We ran HSE06 + SOC on electrons in the conduction band of monoclinic Ca5P8 [C2/m] and found that its thermoelectric power at 600 K and a carrier density of 1e+18 cm⁻³ is -629 μV K⁻¹, its thermoelectric power at 600 K and a carrier density of 1e+19 cm⁻³ is -432 μV K⁻¹, its thermoelectric power at 600 K and a carrier density of 1e+20 cm⁻³ is -239 μV K⁻¹ and its thermoelectric power at 600 K and a carrier density of 1e+21 cm⁻³ is -71 μV K⁻¹. We ran HSE06 + SOC on hole carriers in triclinic Sb3SeS3 [P-1] and found that its thermoelectric power at 600 K and a carrier density of 1e+18 cm⁻³ is -2 μV K⁻¹, its thermoelectric power at 600 K and a carrier density of 1e+19 cm⁻³ is -2 μV K⁻¹, its thermoelectric power at 600 K and a carrier density of 1e+20 cm⁻³ is -3 μV K⁻¹ and its thermoelectric power at 600 K and a carrier density of 1e+21 cm⁻³ is -8 μV K⁻¹. We ran HSE06 + SOC on electrons in TaPtGa [F-43m] and found that its thermoelectric power at 600 K and a carrier density of 1e+18 cm⁻³ is -551 μV K⁻¹, its thermoelectric power at 600 K and a carrier density of 1e+19 cm⁻³ is -355 μV K⁻¹, its thermoelectric power at 600 K and a carrier density of 1e+20 cm⁻³ is -175 μV K⁻¹ and its thermoelectric power at 600 K and a carrier density of 1e+21 cm⁻³ is -83 μV K⁻¹. When hole carriers in tetragonal Ca4AsPO [I4mm] is calculated with r2SCAN + SOC, the thermoelectric power at 600 K and a carrier density of 1e+18 cm⁻³ is 626 μV K⁻¹, the thermoelectric power at 600 K and a carrier density of 1e+19 cm⁻³ is 429 μV K⁻¹, the thermoelectric power at 600 K and a carrier density of 1e+20 cm⁻³ is 242 μV K⁻¹ and the thermoelectric power at 600 K and a carrier density of 1e+21 cm⁻³ is 102 μV K⁻¹. We ran r2SCAN + SOC on electrons in the conduction band of tetragonal AlPO4 [I-4] and found that its thermoelectric power at 600 K and a carrier density of 1e+18 cm⁻³ is -509 μV K⁻¹, its thermoelectric power at 600 K and a carrier density of 1e+19 cm⁻³ is -313 μV K⁻¹ and its thermoelectric power at 600 K and a carrier density of 1e+20 cm⁻³ is -135 μV K⁻¹. When electrons in the conduction band of B1 ZnO is calculated with r2SCAN + SOC, the thermoelectric power at 600 K and a carrier density of 1e+18 cm⁻³ is -388 μV K⁻¹, the thermoelectric power at 600 K and a carrier density of 1e+19 cm⁻³ is -200 μV K⁻¹ and the thermoelectric power at 600 K and a carrier density of 1e+20 cm⁻³ is -64 μV K⁻¹. We ran HSE06 + SOC on electrons in the conduction band of monoclinic BiIn3S6 [P2_1/m] and found that its thermoelectric power at 600 K and a carrier density of 1e+18 cm⁻³ is -613 μV K⁻¹, its thermoelectric power at 600 K and a carrier density of 1e+19 cm⁻³ is -414 μV K⁻¹ and its thermoelectric power at 600 K and a carrier density of 1e+20 cm⁻³ is -216 μV K⁻¹. When electrons in the conduction band of InRhO3 perovskite is calculated with HSE06 + SOC, the thermoelectric power at 600 K and a carrier density of 1e+18 cm⁻³ is -480 μV K⁻¹, the thermoelectric power at 600 K and a carrier density of 1e+19 cm⁻³ is -288 μV K⁻¹, the thermoelectric power at 600 K and a carrier density of 1e+20 cm⁻³ is -138 μV K⁻¹ and the thermoelectric power at 600 K and a carrier density of 1e+21 cm⁻³ is -103 μV K⁻¹. When electrons in HoBi [Fm-3m] is calculated with r2SCAN + SOC (remark: The undoped crystal's own electrons and holes change the coefficient by 10 μV/K or more up to 10²¹ per cm³ at 300 K, up to 10²¹ at 600 K and up to 10²¹ at 900 K, and the second set's often at heavier doping and lower temperature too. Those values hang on the overlap, and on giving electrons and holes the same relaxation time. r2SCAN can close a real gap. In the DFT code and without spin-orbit coupling, HSE06 gives these bands no gap), the thermoelectric power at 600 K and a carrier density of 1e+18 cm⁻³ is -12 μV K⁻¹, the thermoelectric power at 600 K and a carrier density of 1e+19 cm⁻³ is -12 μV K⁻¹, the thermoelectric power at 600 K and a carrier density of 1e+20 cm⁻³ is -13 μV K⁻¹ and the thermoelectric power at 600 K and a carrier density of 1e+21 cm⁻³ is -17 μV K⁻¹. We ran HSE06 + SOC on electrons in the conduction band of NiAs-type BaO and found that its thermoelectric power at 600 K and a carrier density of 1e+18 cm⁻³ is -615 μV K⁻¹, its thermoelectric power at 600 K and a carrier density of 1e+19 cm⁻³ is -417 μV K⁻¹, its thermoelectric power at 600 K and a carrier density of 1e+20 cm⁻³ is -226 μV K⁻¹ and its thermoelectric power at 600 K and a carrier density of 1e+21 cm⁻³ is -80 μV K⁻¹. When holes in CaAl2Si2 [P-3m1] is calculated with HSE06 + SOC, the thermoelectric power at 600 K and a carrier density of 1e+18 cm⁻³ is -49 μV K⁻¹, the thermoelectric power at 600 K and a carrier density of 1e+19 cm⁻³ is -46 μV K⁻¹, the thermoelectric power at 600 K and a carrier density of 1e+20 cm⁻³ is -2 μV K⁻¹ and the thermoelectric power at 600 K and a carrier density of 1e+21 cm⁻³ is 52 μV K⁻¹. We ran HSE06 + SOC on holes in Ca3MoO6 [P21/c] (remark: The holes are so heavy that they may hop rather than move in bands, which the calculation assumes) and found that its thermoelectric power at 600 K and a carrier density of 1e+18 cm⁻³ is 834 μV K⁻¹, its thermoelectric power at 600 K and a carrier density of 1e+19 cm⁻³ is 636 μV K⁻¹, its thermoelectric power at 600 K and a carrier density of 1e+20 cm⁻³ is 437 μV K⁻¹ and its thermoelectric power at 600 K and a carrier density of 1e+21 cm⁻³ is 238 μV K⁻¹. We ran r2SCAN + SOC on electrons in the conduction band of orthorhombic CdSiN2 [Pna2_1] and found that its thermoelectric power at 600 K and a carrier density of 1e+18 cm⁻³ is -442 μV K⁻¹, its thermoelectric power at 600 K and a carrier density of 1e+19 cm⁻³ is -249 μV K⁻¹ and its thermoelectric power at 600 K and a carrier density of 1e+20 cm⁻³ is -92 μV K⁻¹. When electrons in Ca4Bi2O9 [P-3c1] is calculated with HSE06 + SOC, the thermoelectric power at 600 K and a carrier density of 1e+18 cm⁻³ is -501 μV K⁻¹, the thermoelectric power at 600 K and a carrier density of 1e+19 cm⁻³ is -305 μV K⁻¹, the thermoelectric power at 600 K and a carrier density of 1e+20 cm⁻³ is -129 μV K⁻¹ and the thermoelectric power at 600 K and a carrier density of 1e+21 cm⁻³ is -22 μV K⁻¹. We ran r2SCAN + SOC on holes in Ba2TeF2 [I4/mmm] and found that its thermoelectric power at 600 K and a carrier density of 1e+18 cm⁻³ is 667 μV K⁻¹, its thermoelectric power at 600 K and a carrier density of 1e+19 cm⁻³ is 470 μV K⁻¹, its thermoelectric power at 600 K and a carrier density of 1e+20 cm⁻³ is 281 μV K⁻¹ and its thermoelectric power at 600 K and a carrier density of 1e+21 cm⁻³ is 148 μV K⁻¹. We ran HSE06 + SOC on electrons in the conduction band of tetradymite (Bi2Te2S) and found that its thermoelectric power at 600 K and a carrier density of 1e+18 cm⁻³ is -135 μV K⁻¹, its thermoelectric power at 600 K and a carrier density of 1e+19 cm⁻³ is -173 μV K⁻¹ and its thermoelectric power at 600 K and a carrier density of 1e+20 cm⁻³ is -72 μV K⁻¹. When electrons in the conduction band of orthorhombic Na2S5 [Pnma] is calculated with HSE06 + SOC, the thermoelectric power at 600 K and a carrier density of 1e+18 cm⁻³ is -732 μV K⁻¹, the thermoelectric power at 600 K and a carrier density of 1e+19 cm⁻³ is -534 μV K⁻¹, the thermoelectric power at 600 K and a carrier density of 1e+20 cm⁻³ is -336 μV K⁻¹ and the thermoelectric power at 600 K and a carrier density of 1e+21 cm⁻³ is -146 μV K⁻¹. We ran HSE06 + SOC on hole carriers in tetragonal Cs2UO4 [I4/mmm] and found that its thermoelectric power at 600 K and a carrier density of 1e+18 cm⁻³ is 668 μV K⁻¹, its thermoelectric power at 600 K and a carrier density of 1e+19 cm⁻³ is 471 μV K⁻¹, its thermoelectric power at 600 K and a carrier density of 1e+20 cm⁻³ is 281 μV K⁻¹ and its thermoelectric power at 600 K and a carrier density of 1e+21 cm⁻³ is 126 μV K⁻¹. When electrons in the conduction band of tetragonal Cd2OTe [I-42d] is calculated with r2SCAN + SOC (remark: The undoped crystal's own electrons and holes change the coefficient by 10 μV/K or more up to 10¹⁸ per cm³ at 300 K, up to 10¹⁹ at 600 K and up to 10¹⁹ at 900 K, and the second set's often at heavier doping and lower temperature too. Those values hang on the gap, and on giving electrons and holes the same relaxation time. r2SCAN usually makes a gap too narrow. HSE06 gives these bands a gap of 0.41 eV), the thermoelectric power at 600 K and a carrier density of 1e+18 cm⁻³ is -70 μV K⁻¹ and the thermoelectric power at 600 K and a carrier density of 1e+19 cm⁻³ is -76 μV K⁻¹. We ran r2SCAN + SOC on electrons in the conduction band of rhombohedral Li4Pt3Si [R32] (remark: The undoped crystal's own electrons and holes change the coefficient by 10 μV/K or more up to 10²¹ per cm³ at 300 K, up to 10²¹ at 600 K and up to 10²¹ at 900 K, and the second set's often at heavier doping and lower temperature too. Those values, of which some even have their sign reversed, hang on the overlap, and on giving electrons and holes the same relaxation time. HSE06 gives these bands no gap) and found that its thermoelectric power at 600 K and a carrier density of 1e+18 cm⁻³ is 2 μV K⁻¹, its thermoelectric power at 600 K and a carrier density of 1e+19 cm⁻³ is 2 μV K⁻¹, its thermoelectric power at 600 K and a carrier density of 1e+20 cm⁻³ is 2 μV K⁻¹ and its thermoelectric power at 600 K and a carrier density of 1e+21 cm⁻³ is 0 μV K⁻¹. When electrons in Ca3AsBr3 [Pm-3m] is calculated with r2SCAN + SOC, the thermoelectric power at 600 K and a carrier density of 1e+18 cm⁻³ is -613 μV K⁻¹, the thermoelectric power at 600 K and a carrier density of 1e+19 cm⁻³ is -415 μV K⁻¹, the thermoelectric power at 600 K and a carrier density of 1e+20 cm⁻³ is -224 μV K⁻¹ and the thermoelectric power at 600 K and a carrier density of 1e+21 cm⁻³ is -79 μV K⁻¹. We ran HSE06 + SOC on hole carriers in CoSb2-type IrN2 and found that its thermoelectric power at 600 K and a carrier density of 1e+18 cm⁻³ is 656 μV K⁻¹, its thermoelectric power at 600 K and a carrier density of 1e+19 cm⁻³ is 460 μV K⁻¹, its thermoelectric power at 600 K and a carrier density of 1e+20 cm⁻³ is 276 μV K⁻¹ and its thermoelectric power at 600 K and a carrier density of 1e+21 cm⁻³ is 119 μV K⁻¹. When hole carriers in rhombohedral InGeSe [R-3m] is calculated with r2SCAN + SOC (remark: The undoped crystal's own electrons and holes change the coefficient by 10 μV/K or more up to 10¹⁸ per cm³ at 600 K and up to 10¹⁹ at 900 K, and the second set's often at heavier doping and lower temperature too. Those values hang on the gap, and on giving electrons and holes the same relaxation time. r2SCAN usually makes a gap too narrow. HSE06 gives these bands a gap of 0.71 eV), the thermoelectric power at 600 K and a carrier density of 1e+18 cm⁻³ is 438 μV K⁻¹, the thermoelectric power at 600 K and a carrier density of 1e+19 cm⁻³ is 283 μV K⁻¹ and the thermoelectric power at 600 K and a carrier density of 1e+20 cm⁻³ is 118 μV K⁻¹.